First-principles data

Q: What does r2SCAN give for ThOsSi₃ (space group I4mm)?
A: The shear modulus G is 74.7 GPa, the modulus of elasticity is 191 GPa, the Poisson coefficient is 0.28, the mass density is 9.39 g/cm³, the bulk modulus B is 141 GPa and the universal anisotropic index is 0.09.

Q: What does r2SCAN give for ScRuRh₂B (space group P4/mmm)?
A: The shear modulus G is 125 GPa, the modulus of elasticity is 315 GPa, the Poisson coefficient is 0.26, the mass density is 8.80 g/cm³, the bulk modulus B is 219 GPa and the universal anisotropic index is 0.39.

Q: What does r2SCAN give for Cu₄Zn₄Ga (space group I4/mmm)?
A: The shear modulus G is 44.3 GPa, the modulus of elasticity is 119 GPa, the Poisson coefficient is 0.34, the mass density is 8.43 g/cm³, the bulk modulus B is 126 GPa and the universal anisotropic index is 2.3.

Task: estimate the r2SCAN result for Ni₆Cu₂N (space group Fm-3m).
Answer: shear modulus G 71.4 GPa, modulus of elasticity 193 GPa, Poisson coefficient 0.35, mass density 8.89 g/cm³, bulk modulus B 216 GPa and universal anisotropic index 0.65

Task: estimate the r2SCAN result for DyPd₇Au₄ (space group P-1).
Answer: shear modulus G 45 GPa and modulus of elasticity 124 GPa

Task: estimate the r²SCAN+rVV10 result for Bi6GeTe9I2 (space group P-3m1).
Answer: shear modulus G 16 GPa and modulus of elasticity 40 GPa

Task: estimate the r²SCAN+rVV10 result for La4Te3 (space group I-43d).
Answer: shear modulus G 34.2 GPa, modulus of elasticity 86.8 GPa, Poisson coefficient 0.27, mass density 7.06 g/cm³, bulk modulus B 63.2 GPa and universal anisotropic index 0.82

Task: estimate the r²SCAN+U result for Ti3V2O9 (space group C2/c).
Answer: shear modulus G 99.9 GPa, modulus of elasticity 260 GPa, Poisson coefficient 0.30, mass density 4.45 g/cm³, bulk modulus B 218 GPa and universal anisotropic index 0.25
Experiment gives it a density of 4.48 g/cm³ (schreyerite, calculated from X-ray cell).